First-principles data

## ε-FeSi-type nickel monosilicide
r2SCAN results
formation energy: -0.37 eV/atom
measured: NiSi (Pnma): formation enthalpy -89.6 kJ/mol (298 K)

## Pt<sub>2</sub>Mg<sub>2</sub>Ca (I4/mmm)
r²SCAN, for the best-conducting or the mean polarisation results
energy of the lowest plasmon for the best-conducting or the mean polarisation: 7.60 eV

## CsHBr<sub>2</sub> (Pnma)
r²SCAN+rVV10 results
formation energy: -1.20 eV/atom

## Sr2GaO3Cl (P4/nmm)
r2SCAN results
highest vibration at Γ, without the longitudinal shift: 647 cm⁻¹
frequency of the strongest infrared line: 303 cm⁻¹
share of the strongest infrared line in the strength of all: 34 %
strength of the strongest infrared line: 1296 km/mol per formula unit
strength per volume of all the infrared lines: 34.55 km/mol per Å³

## TiKO<sub>2</sub> (I-4)
r²SCAN+U results
largest atomic moment: 0.65 μB
magnetisation: 0.18 T
lead of parallel spins over the best other order: 6 meV per magnetic atom

## half-Heusler LiZnAs (F-43m)
r²SCAN+rVV10 results
magnetic moment: 0.00 μB/atom

## hexagonal close-packed ruthenium(10-10), 7.0 Å thick film
PBEsol results
remark: doubtful: it includes the strain energy of another functional's geometry
surface energy: 3.36 J/m2

## Hf4NiPt (P4/nbm)
PBE results
magnetic moment: 0.00 μB/atom

## lithium hydride (P6<sub>3</sub>/mmc)
r²SCAN+rVV10 results
magnetic moment: 0.00 μB/atom

## CaSiP2 (I-42d)
r²SCAN+rVV10 results
density: 2.53 g/cm³
cohesive energy: 4.33 eV/atom

## ZnMgO<sub>2</sub> (P4/mmm), uniaxial strain ∥ [100]: +2%, transverse dimensions constant
PBE results
energy relative to the unstrained cell: 4.278 meV/atom
uniaxial stress, positive in tension: 5.381 GPa

## Ag<sub>2</sub>BC<sub>2</sub> (I4/mmm)
PBEsol results
density of states within about 0.2 eV of the Fermi level: 0.345 states/eV per atom
elastic constant C11: 186.7 GPa
elastic constant C12: 152.8 GPa
elastic constant C13: 42.04 GPa
elastic constant C33: 87.65 GPa
elastic constant C44: -2.95 GPa